First-principles data

(0 0 1)-oriented Tl₂Cu₂SiS₄ surface [#72] by DD-RSH-CAM, with the vacuum from r²SCAN+rVV10 -> E_vac − E_VBM (DD-RSH-CAM) 4.49 eV, surface EA (DD-RSH-CAM) 2.37 eV
caesium borohydride [#216] by the Bethe-Salpeter equation (on r²SCAN's bands) -> Eb^BSE (lowest singlet exciton) 1.457 eV, splitting between the lowest singlet and the lowest bright exciton 159 meV, first bright exciton's total oscillator strength 10.51 per nm³
Cs3SbBr6 [Fm-3m] by GGA-PBE -> ρ 3.43 g cm⁻³, energy relative to competing phases 54 meV/atom, crystal binding energy relative to isolated atoms 2.65 eV/atom
tetragonal palladium(II) oxide [#131], at 5 GPa by GGA-PBE -> calculated bandgap 0.00 eV [experiment: PdO (P42/mmc) at ambient pressure: band gap = 1.0 eV]